First-principles data

Cu2Au6Ge [C2/m]
functional: r2SCAN meta-GGA
reflectivity at 450 nm: 57 %
reflectivity at 550 nm: 64 %
reflectivity at 633 nm: 71 %
reflectivity at 650 nm: 72 %

1T-TiTe<sub>2</sub>
functional: G0W0 from r²SCAN
inelastic mean free path of electrons at 5 eV from one-shot GW: 1.5 nm
τ<sub>h</sub> at 2 eV (G₀W₀): 6.4 fs
inelastic mean free path (IMFP) of 2 eV holes from G₀W₀: 2.5 nm

Sr<sub>2</sub>Pd<sub>3</sub>O<sub>8</sub> [R-3m, #166]
functional: Boltzmann equation in r²SCAN
relative coherence contribution to the lattice thermal conductivity at 300 K (BTE, r2SCAN): 1.63 %
highest-to-lowest directional ratio of lattice thermal conductivity κ<sub>l</sub> at 300 K obtained by solving the BTE with r2SCAN force constants: 1.40
minimum over directions of the r2SCAN lattice thermal conductivity (LTC) at 300 K: 15.1 W/(m·K)
mean fractional phonon linewidth at T = 300 K from r²SCAN Boltzmann transport calculations: 0.69 %
mean κ<sub>lat</sub> at T = 300 K obtained by solving the phonon Boltzmann equation with r2SCAN force constants: 19.16 W/(m·K)

SrGa<sub>4</sub>O<sub>7</sub> [C2/c, #15], oxygen 1s core state
functional: HSE06 hybrid DFT
VBM-referenced binding energy (BE): 527.19 eV

Y<sub>2</sub>Si<sub>2</sub>O<sub>7</sub> [P2<sub>1</sub>/m, #11]
functional: r2SCAN meta-GGA
dν/dP of the highest-wavenumber mode: 7.2 cm-1/GPa
−∂ln ν/∂ln V for the topmost phonon mode: 0.83
min. Grüneisen γ (modes ≥ 50 cm-1): -1.9
bulk modulus: 126 GPa
experiment: Y2Si2O7 (γ, P21/c): bulk modulus = 112 GPa (ceramic)

RhPt<sub>3</sub>Zn<sub>4</sub> [P4/mmm, #123], [100], [001] shear strain component = +1.5%
functional: r2SCAN meta-GGA
theoretical electronic band gap: 0.00 eV

Sr<sub>2</sub>NiZn<sub>3</sub>Ga<sub>4</sub> [P-4m2, #115]
functional: r2SCAN meta-GGA
mean Bader atomic volume of strontium: 18.8 Å^3
mean Bader atomic volume of nickel: 17.9 Å^3
mean Bader atomic volume of zinc: 18.9 Å^3
mean Bader atomic volume of gallium: 20.9 Å^3

Cu2HgSiTe3S [Cm]
functional: r²SCAN+rVV10
DOS effective mass m<sub>d</sub>* of the conduction band: 0.18 m_0
electron effective density of states (Nc) at 300 K: 2e+18 cm^-3
CB1–CB2 separation: 1.63 eV
hole effective mass: 0.34 m_0
hole density-of-states effective mass: 0.60 m_0
VB effective density of states at 300 K: 1.2e+19 cm^-3

Sr<sub>8</sub>AlRh<sub>3</sub>O<sub>16</sub> [I-42m, #121]
functional: HSE06 hybrid DFT
largest magnitude of the magnetisation integrated over one Rh-centred atomic sphere: 0.90 μ_B
largest magnitude of the magnetisation integrated over one O-centred atomic sphere: 0.16 μ_B

AgPb<sub>2</sub>Br<sub>5</sub> [C2/c, #15]
functional: r²SCAN+rVV10
incompressibility: 36 GPa

beta-GeS2 [P21/c], Al on Ge's site, site 4e at 0.17 0.69 0.78, in the growth that favours it most
functional: r²SCAN+rVV10 with HSE06 band edges
formation energy with the Fermi level at midgap: 0.40 eV

CuIn<sub>4</sub>AlSe<sub>8</sub> [P-42m, #111]
functional: r2SCAN meta-GGA
lowest optical phonon frequency at Γ (imaginary shown as negative): 43.01 1/cm

Y<sub>3</sub>AlGe<sub>2</sub> [Pnma, #62]
functional: r2SCAN meta-GGA
closest Al–Ge contact distance: 2.53 angstrom
closest Y–Ge contact distance: 2.89 angstrom

SrPbLa2CoTe2O12 [R3]
functional: HSE06 hybrid DFT
remark: doubtful: two programs disagree under PBEsol
largest local magnetic moment (spin contribution): 2.709 μ_B

ZnGeF<sub>6</sub> [P-31c, #163], at T = 600 K
functional: r2SCAN meta-GGA
a-axis lattice thermal conductivity: 2.3 W/(m·K)
lattice thermal conductivity along [010]: 2.3 W/(m·K)
κ<sub>lat</sub> (c axis): 3.1 W/(m·K)

BaCuZn3 [Cmcm]
functional: r2SCAN meta-GGA
mean atomic volume: 19.7 Å³/atom

Nb2V3Cr [R-3m]
functional: r2SCAN meta-GGA
enthalpy of formation: -0.05 eV/atom

Zr<sub>5</sub>Ge<sub>3</sub>N [P6<sub>3</sub>/mcm, #193], C-on-N substitution (C<sub>N</sub>), 1/4 substitution
functional: HSE06 hybrid DFT
substitutional energy: 1.80 eV

NaCrGe<sub>2</sub>O<sub>6</sub> pyroxene, at T = 600 K
functional: r²SCAN+U
κ<sub>L</sub>: 2.5 W/(m·K)
κ<sub>lat</sub> without phonon-isotope scattering: 2.5 W/(m·K)
lattice thermal conductivity including grain-boundary scattering (100 nm grains): 2.2 W/(m·K)
lattice heat diffusivity: 0.76 mm²/s
constant-volume heat capacity: 3.29 MJ/(m³ K)
specific-heat-weighted anharmonic phonon linewidth in percent of frequency: 5.4

Al<sub>6</sub>Ge<sub>5</sub> [R-3c, #167]
functional: HSE06 + SOC
intrinsic a-axis thermopower at 600 K: -135 μV K⁻¹
intrinsic a-axis thermopower at 900 K: -111 μV K⁻¹
c-axis Seebeck coefficient α<sub>c</sub> (undoped, T = 600 K): -500 μV K⁻¹
c-axis Seebeck coefficient α<sub>c</sub> (undoped, T = 900 K): -210 μV K⁻¹

1T-TiSe<sub>2</sub>
functional: HSEsol
elastic constant C<sub>33</sub>: 28.2 GPa
elastic constant C<sub>44</sub>: 10.9 GPa
elastic constant C<sub>66</sub>: 46.9 GPa
experiment: C33 = 39 GPa (trigonal, single crystal, inelastic neutron scattering), C44 = 14.3 GPa (trigonal, single crystal, inelastic neutron scattering), C66 = 39 GPa (trigonal, single crystal, inelastic neutron scattering)

Sc<sub>2</sub>Pt<sub>9</sub>Ga [P4/mmm, #123]
functional: r2SCAN meta-GGA
Sc 3d partial density of states at the Fermi level per eV per Sc atom: 0.15
Pt 5d partial density of states at the Fermi level per eV per Pt atom: 0.78
Ga 4s partial density of states at the Fermi level per eV per Ga atom: 0.037
Ga 4p partial density of states at the Fermi level per eV per Ga atom: 0.064

WRh<sub>5</sub>Pt<sub>6</sub> [Immm, #71]
functional: r2SCAN meta-GGA
unscreened free-electron (Drude) plasma energy: 4.37 eV
unscreened plasma energy (minimum over polarisation directions): 3.98 eV
−ε′/ε″ (633 nm): 0.60
solar absorptance of an opaque sample: 23 %
fraction of daylight transmitted by a 10-nm-thick film: 11 %
bandwidth of hyperbolic dispersion: 0.00 eV

SmSI-type HfNCl, at T = 300 K
functional: r²SCAN+rVV10
wavenumber below which modes carry 50% of the heat in a polycrystal with 100 nm grains: 102 1/cm
wavenumber below which modes carry 90% of the heat in a polycrystal with 100 nm grains: 195 1/cm